PET-MAD-S 1.6 (machine-learned potential) predicts that HgPb₃Se₂Te₂ (R3m) has an energy of formation of -0.46 eV per atom. DFT (r2SCAN) predicts that CoNiRh (Imm2) has a mean Bader charge (Co) of 0.31 e, a mean Bader charge (Ni) of 0.05 e and a mean Bader charge (Rh) of -0.36 e. DFT (r2SCAN) gives Pr₂Zr₃O₈Cl₂ (Pbcn) a bulk modulus of 68 GPa. r²SCAN+U gives Ca₂MnWO₆ (P2₁/c) (T/K = 600) a frequency below which heat is carried (50%) of 67 cm-1 and a frequency below which heat is carried (90%) of 233 cm-1. DFT (r2SCAN) predicts that K3VO3S (P21/m) has a hole Frohlich coupling of 15.7 and a mean longitudinal polar phonon of 33 meV. DFT (r2SCAN) predicts that Ni2IrPt2 (R-3m) has a sizes of spin moments (with spin-orbit coupling, Ni) of 0.97 μB, a sizes of spin moments (with spin-orbit coupling, Ir) of 0.55 μB, a sizes of spin moments (with spin-orbit coupling, Pt) of 0.23 μB and a net spin moment (with spin-orbit coupling) of 2.81 μB per formula unit. DFT (r2SCAN) predicts that 2H-LiNbS₂ (T/K = 600) has a median speed (heat carriers along the worst direction) of 1.7 km/s and a median lifetime (heat carriers along the worst direction) of 3.9 ps. DFT (r2SCAN) predicts that Ca₂Cu₃Zn₂ (C2/m) has a permittivity at 633 nm (ε1) of -9.8 and a permittivity at 633 nm (ε2) of 7.1. DFT (r2SCAN) predicts that the (201) surface of Zn2BeS3 (P-4m2) has a surface energy of 0.66 J/m². DFT (r2SCAN) gives NaInSe2 (P-3m1) (-1% biaxial strain in the (0001) plane) a lattice constant a of 3.940 Å, a lattice constant c of 7.092 Å, a density of 5.150 g/cm³, a mean distance to the nearest neighbour of 2.826 Å, a shortest distance from In to its first shell of neighbours of 2.763 Å and a longest distance from In to its first shell of neighbours of 2.763 Å. r²SCAN+rVV10 predicts that Ag₃NbTe₄ (P4̄3m) (T/K = 300) has a frequency below which heat is carried in 100 nm grains (50%) of 26 cm-1 and a frequency below which heat is carried in 100 nm grains (90%) of 51 cm-1. DFT (r2SCAN) gives a (011̄8)-oriented Hf₃MoC₄ surface (R3̄m) (outermost layer Hf₃MoC₄, subsurface Hf₃MoC₄) a surface energy of 1.60 J/m².